Ca6N3I2Br in P-3m1 by r2SCAN => electron mass (in the ab plane) 0.57 m_e, electron mass (along c) 0.69 m_e
Al4Ir5Mo(101) in P4/mmm, 5.7 Å film by PBEsol => calculated band gap 0.00 eV
Ta3WSe8 in Cm by r2SCAN+rVV10 => elastic constant (C44) 60.5 GPa, elastic constant (C55) 15.2 GPa, elastic constant (C66) 15.3 GPa, elastic constant (C15) 1.3 GPa, elastic constant (C25) -8.4 GPa, elastic constant (C35) -18.1 GPa
LaPTe in P21/m by r2SCAN+rVV10 => mean interband ε2 from 800 to 2500 nm 9.6
InPt4Sc2Ge in Amm2 by r2SCAN => nearest neighbours (Pt–Ge) 2.58 Å, nearest neighbours (Pt–In) 2.67 Å, nearest neighbours (Sc–Pt) 2.80 Å
CuSrBaAsO in Cm by HSE06 => density 5.481 g/cm³, mean distance to the nearest neighbour 2.341 Å, lattice constant a 13.68 Å, lattice constant b 8.281 Å, lattice constant c 9.140 Å, β of the conventional cell 117.4 °
BeAl2Se4 in I-4, temperature: 300 by Boltzmann equation in r2SCAN+rVV10 => mean lattice thermal conductivity in r2SCAN with dispersion forces at 300 K 15.9 W/(m K), lattice thermal conductivity in its worst direction at 300 K by the Boltzmann equation in r2SCAN 15.30 W/(m K), ratio of the best direction's lattice thermal conductivity to the worst's at 300 K by the Boltzmann equation in r2SCAN 1.11, mean width of the phonons, as a share of their frequency, at 300 K by the Boltzmann equation in r2SCAN 0.51 %, share of the lattice thermal conductivity that is tunnelling between modes at 300 K by the Boltzmann equation in r2SCAN 0.37 %
film of P-3m1 TiS2(0001) on C2/m Ga2O3(100) by r2SCAN+rVV10 => work of separation 0.400 J/m², shortest distance across 3.00 Å, interface dipole -0.163 eV
GaCr4Te4Se4 in F-43m, on the lattice of Mo4GaTe4Se4 by PBEsol => mean distance to the nearest neighbour 2.435 Å, mean distance from the Cr site to its 3 nearest neighbours 2.354 Å
C14H20MnN2O14 in P-1 by r2SCAN+U+rVV10 => site moments (Mn) 4.29 μB
TaRh3Al2 in P4/mmm by r2SCAN => bulk modulus 232 GPa
In2Cs3Cl7 in I4/mmm by r2SCAN+rVV10 => reflectance (450 nm) 6 %, reflectance (550 nm) 3 %, reflectance (633 nm) 2 %, reflectance (650 nm) 2 %
Al2ZnPdSc4 in R-3m by r2SCAN => unscreened plasma energy of free electrons 3.26 eV, least unscreened plasma energy over polarisations 3.20 eV, lowest plasmon 13.71 eV, sunlight absorbed by an opaque piece 48 %, daylight through a 10 nm film 30 %, width of hyperbolic range 0.00 eV
SnPd6Hf in P4/mmm by r2SCAN => plasma frequency 3.24 eV, rms Fermi velocity 5.83 ×10⁵ m/s, resistivity times mean free path 28.3 ×10⁻¹⁶ Ω m², lowest plasma frequency 3.03 eV, highest plasma frequency 3.34 eV, resistivity times mean free path along best axis 26.5 ×10⁻¹⁶ Ω m²
SnAu5Ba6 in Immm by r2SCAN => unscreened plasma energy of free electrons 2.98 eV, least unscreened plasma energy over polarisations 2.63 eV, lowest plasmon 8.90 eV, plasmonic quality −ε1/ε2 at 633 nm 0.49, sunlight absorbed by an opaque piece 47 %, daylight through a 10 nm film 53 %
Be2B24C in C222 by r2SCAN => electrons per atom (filled shells, B 2p) 2.4, band centre from the valence band top (filled shells, B 2p) -4.81 eV, electrons per atom (filled shells, C 2p) 3.4, band centre from the valence band top (filled shells, C 2p) -4.12 eV
TiS1.515Te0.485 in P-3m1, random substitutional alloy by r2SCAN+rVV10 => formation energy -1.34 eV/atom
Mn3Ba3N5 in P-1 by r2SCAN => electron mass (at 17° from [10−1]) 1.7 m_e, electron mass (at 21° from [101]) 3.5 m_e, electron mass (at 17° from the normal to the ac plane) 5.9 m_e
amorphous Zr15.7Ta9.5Al5.9Si1.6O67.3 by r2SCAN+rVV10 (remark: a learned potential made the glass) => electronic dielectric constant 4.15, static dielectric constant 18.9
melilite-type Be2Sm2GeO7 by r2SCAN => strongest Raman line 835 cm-1, strongest Raman line percent of area 32, strongest Raman line efficiency 61 ×10⁻⁹ per cm per sr, total Raman efficiency 190 ×10⁻⁹ per cm per sr, mean electronic permittivity 3.60
ThSbSe in P4/nmm by r2SCAN+rVV10 => field gradient Vzz (Th) -9.73 ×10²¹ V/m², field gradient's asymmetry (Th) 0.00, quadrupole coupling size (Th) 731 MHz, highest NQR line (Th) 219 MHz, field gradient Vzz (Sb) -26.9 ×10²¹ V/m², field gradient's asymmetry (Sb) 0.00
La2PdPt3Sn2 in P3m1 by r2SCAN => unscreened plasma energy of free electrons 4.98 eV, least unscreened plasma energy over polarisations 3.83 eV, lowest plasmon 12.43 eV, plasmonic quality −ε1/ε2 at 633 nm 0.11, sunlight absorbed by an opaque piece 44 %, daylight through a 10 nm film 44 %
AuRhNi2Sc4 in R-3m by r2SCAN => width of hyperbolic range 0.00 eV, mean interband ε2 from 800 to 2500 nm 21
GaIn2BP4 in Pm by evGW0@PBEsol => calculated widest gap near the Fermi level 0.794 eV, calculated gap between filled and empty levels 0.794 eV
AuRu2Y4 in R-3m by r2SCAN => states at the Fermi level per eV per atom of its element (Y 4d) 0.53, states at the Fermi level per eV per atom of its element (Ru 4d) 0.27, states at the Fermi level per eV per atom of its element (Au 5d) 0.024
CuAgCa2As2 in P-6m2 by MACE-MPA-0 (machine-learned potential) => bulk modulus 56 GPa
Cu4LaP3 in P4/mmm by r2SCAN => band centre from the Fermi level (filled shells, P 3p) -3.87 eV
GaMnNd3S7 in P63 by r2SCAN shifted to the HSE06 gap (remark: 4f levels left out) => onset of direct absorption at 1 per μm 2.96 eV, calculated onset above band gap 0.11 eV, onset of direct absorption at 10 per μm 3.42 eV, direct absorption at 589 nm 0.00 per μm, efficiency of an ideal solar cell 0.5 μm thick by direct absorption 4.9 %
OsHgCa2O6 in R3 by r2SCAN shifted to the HSE06 gap => refractive index at 589 nm (across c) 1.83, refractive index at 589 nm (along c) 2.10
Ir4CrV3Zr8 in Pm-3m by PET-OMat-S (machine-learned potential) => lowest optical phonon at the zone centre (negative if imaginary) 100.5 cm⁻¹
film of Pm-3m CsPbF3(100) on P-3m1 La2O2S(0001) by r2SCAN+rVV10 => work of separation 0.62 J/m², shortest distance across 2.24 Å, interface dipole -0.23 eV
GaInPd2 in P63/mmc by r2SCAN => elastic constant (C11) 199 GPa, elastic constant (C12) 108 GPa, elastic constant (C13) 107 GPa, elastic constant (C33) 137 GPa, elastic constant (C44) 62.0 GPa